Calculated properties

| Compound | Space group | System | Functional | Remark | Result |
|---|---|---|---|---|---|
| KGaTe2 | C2/c | - | r2SCAN+rVV10 | - | energy of formation -0.82 eV/atom |
| tetragonal Hf<sub>3</sub>SiO<sub>8</sub> | I-42m | - | r2SCAN | - | static permittivity 19.8 |
| pyrite-type OsSe<sub>2</sub> | - | - | PBE+D3 | - | computed band gap 0.00 eV |
| (HfO<sub>2</sub>)<sub>0.688</sub>(ZrO<sub>2</sub>)<sub>0.201</sub>(Y<sub>2</sub>O<sub>3</sub>)<sub>0.058</sub>(TiO<sub>2</sub>)<sub>0.053</sub> glass | - | - | r2SCAN with HSE06's shift | a learned potential made the glass | computed Tauc gap 4.835 eV; refractive index at 633 nm 2.109 |
| hexagonal Al<sub>4</sub>SiC<sub>4</sub> | - | C antisite on the Si site (C<sub>Si</sub>), growth conditions giving the lowest defect formation energy | r2SCAN with HSE06 band edges | - | formation energy with Fermi level in mid gap 4.36 eV |
| orthorhombic Ca<sub>2</sub>MgPt<sub>2</sub> | Immm | - | r2SCAN | - | volume 22.0 Å³/atom |
| triclinic C<sub>30</sub>H<sub>28</sub>N<sub>2</sub>NiS<sub>4</sub> | P-1 | - | r2SCAN+rVV10 | - | hole mass (along a) 15 m_e |
| tetragonal TiTa<sub>2</sub>Mn<sub>3</sub> | P4/mmm | - | PBEsol | - | lowest optical phonon at the zone centre (negative if imaginary) 81.62 cm⁻¹ |
| triclinic C<sub>16</sub>H<sub>14</sub>CuIN<sub>2</sub>S<sub>3</sub> | P-1 | - | r2SCAN+rVV10 | - | mean Bader charge (N) -1.33 e; mean Bader charge (H) 0.08 e; mean Bader charge (Cu) 0.57 e; mean Bader charge (C) 0.06 e; mean Bader charge (S) 0.19 e; mean Bader charge (I) -0.57 e |
| ZrS | P4/nmm | +0.8% biaxial strain in the (110) plane | r2SCAN | - | strain normal to the (110) plane -0.237 % |
| (La<sub>2</sub>O<sub>3</sub>)<sub>0.722</sub>(Ta<sub>2</sub>O<sub>5</sub>)<sub>0.13</sub>(ZrO<sub>2</sub>)<sub>0.148</sub> glass | - | - | r2SCAN+rVV10 | a learned potential made the glass | harmonic heat capacity (500 K) 0.370 J/(g K); harmonic heat capacity (600 K) 0.378 J/(g K) |
| Li2LaNpO6 | R-3 | - | r2SCAN | - | field gradient Vzz (Li) 0.133 ×10²¹ V/m²; field gradient's asymmetry (Li) 0.00; quadrupole coupling size (Li) 0.128 MHz; highest NQR line (Li) 0.064 MHz; field gradient Vzz (La) -18.3 ×10²¹ V/m²; field gradient's asymmetry (La) 0.00 |